Computed values

ordered In<sub>0.25</sub>Al<sub>0.75</sub>As<sub>0.375</sub>Sb<sub>0.625</sub> (space group No. 160), neutral Vac<sub>Sb</sub> center (site 4 of 5), 48-atom supercell by DFT-PBEsol (remark: doubtful) → net spin moment of the cell 0.272 μB, largest spin moment on one atom 0.018 μB
rock-salt CaO (space group No. 225), Ge<sub>O</sub> center, site fraction 1/27 by rev-vdW-DF2 → net spin moment of the cell 1.999 μB, largest spin moment on one atom 0.680 μB
ordered Rb<sub>0.8</sub>K<sub>0.2</sub>F (space group No. 71), neutral F<sub>i</sub> center, 30-atom supercell by DFT-PBEsol → net spin moment of the cell 1 μB, largest spin moment on one atom 0.471 μB
Ga3BN3P (space group P3m1), neutral Ga vacancy (site 3 of 3), 32-atom cell by DFT (LDA) (remark: doubtful: the moment doesn't fit the electron count, so bands are partly filled on this k-mesh) → net spin moment of the cell 1.999 μB, largest spin moment on one atom 0.210 μB